Calculated properties

Sr3Mg8Cr(PO4)8 in P-1, triclinic by PBE0 => unit-cell volume 700.4 Å³, number of formula units Z 1
CdI2-type silicon disulfide by PET-OMAD-S+D3(BJ) (machine-learned potential) => unit-cell volume (Z = 1) 50.25 Å³, volume per atom 16.75 Å³
La2O3 (lanthanum oxide) in Cmc21, orthorhombic by HSE06 => unit-cell volume 683.6 Å³, number of formula units Z 8
ScSeCl in Pmmn, orthorhombic by rev-vdW-DF2 => unit-cell volume (Z = 2) 147.5 Å³